First-principles data

Calculations on CaCoGa3 in C2/m with r2SCAN yield a mean Bader charge (Ca) of 1.34 e, a mean Bader charge (Co) of -0.52 e and a mean Bader charge (Ga) of -0.27 e.

With r2SCAN, we obtain for SrAu2O4 in I4_1/a (calculated at 300 K) a frequency below which heat is carried (50%) of 55 cm-1 and a frequency below which heat is carried (90%) of 114 cm-1.

Calculations on a Mg atom occupying an Al lattice site in hexagonal BaAl2O4 in P6_3 (Wyck. 2b, frac. coords. 1/3 2/3 0.8) with r²SCAN with HSE06 band edges yield a unpaired electrons (charge +1) of 0.00, a unpaired electrons (charge 0) of 1 and a unpaired electrons (charge -1) of 0.00.

With HSE06, we obtain for the BaSn2S4(100) surface in Pnma (top layer S, then 2 Sn, from the bulk band edges) a surface ionization energy of 5.7 eV.